Computed values

Compound & Space group & Functional & Remark & Result \\
\hline
Ti$_4$C$_2$BiAs & P$\bar{6}$m2 & r2SCAN & - & unscreened plasma energy of the conduction electrons 3.88 eV; unscreened plasma energy (minimum over polarisation directions) 2.03 eV; lowest bulk plasmon energy 19.49 eV; −Re(ε)/Im(ε) at a wavelength of 633 nm 0.01; solar absorptance of an opaque sample 43 %; visible transmittance T$_{vis}$ at a film thickness of 10 nm 31 % \\
Ga$_2$Al$_5$As$_7$ & R3m & PET-OMat-S (machine-learned potential) & - & softest optical mode frequency at q = 0 (negative if unstable) 37.15 1/cm \\
PtSnO4 & I41md & r²SCAN+SOC & The undoped crystal's own electrons and holes change the coefficient by 10 μV/K or more up to 10¹⁸ per cm³ at 900 K, and the second set's often at heavier doping and lower temperature too. Those values hang on the gap, and on giving electrons and holes the same relaxation time. r2SCAN usually makes a gap too narrow. HSE06 gives these bands a gap of 2.63 eV & intrinsic electrical conductivity divided by the relaxation time at 900 K 0.0055 ×10¹⁸ per Ω m s \\
Li$_3$CrU$_2$S$_6$ & P$\bar{1}$ & r2SCAN & - & electron m* at 10° relative to [011] 3.0 m_0; electron m* at 13° relative to [11$\bar{1}$] 5.6 m_0; electron m* at 22° relative to [1$\bar{1}$1] 12 m_0 \\